DFT results

compound; space group; system; method; remark; result
ZrAuIn; F-43m; -; PET-OMAD-S (machine-learned potential); without LO-TO splitting; top zone-centre optical mode 176 cm^-1
β-niobium oxyphosphate; #14; -; HSE; -; "calculated minimum direct band gap 3.88 eV; calculated electronic band gap E_g with SOC included 3.88 eV; mass per unit volume 3.35 g/cc; E_hull (compound itself excluded from the hull) -44 meV atom⁻¹"
monoclinic Cu2S3Zr; #12; hole transport; r²SCAN with spin–orbit coupling; The undoped crystal's own electrons and holes change the coefficient by 10 μV/K or more up to 10¹⁸ per cm³ at 600 K and up to 10¹⁹ at 900 K, and the second set's often at heavier doping and lower temperature too. Those values, of which some even have their sign reversed, hang on the gap, and on giving electrons and holes the same relaxation time. r2SCAN usually makes a gap too narrow; "(PF/τ)_max (300 K) 12 ×10¹⁰ W/(m K² s); (PF/τ)_max (600 K) 29 ×10¹⁰ W/(m K² s); (PF/τ)_max (900 K) 42 ×10¹⁰ W/(m K² s)"
monoclinic Cr2Na2S6Sb; #12; -; r²SCAN; -; heat of formation -1.0 eV atom⁻¹